Simulation summary

crystal; space group; theory; photon energy at which the direct absorption coefficient reaches 1 μm⁻¹ [eV]; calculated E_onset − Eg [eV]; photon energy at which the direct absorption coefficient reaches 10 μm⁻¹ [eV]; direct-transition absorption coefficient α(589 nm) [per μm]; ideal solar cell efficiency for a 0.5 μm thick absorber with direct absorption only [%]
Cs(NH3)2NH2; C2221; r2SCAN+rVV10 shifted to the HSE06 gap; 3.65; 0.04; 6.06; 0.00; 0.7
ZrGe2F8; C2/m; r2SCAN+rVV10 shifted to the HSE06 gap; 5.77; 0.12; 5.82; 0.00; 0.0
Ba5(BO3)3Cl; C2221; r2SCAN shifted to the HSE06 gap; 6.17; 0.82; 7.01; 0.00; 0.0
Ca6PN2Br3; C2/m; r2SCAN shifted to the HSE06 gap; 3.18; 0.16; 3.43; 0.00; 3.1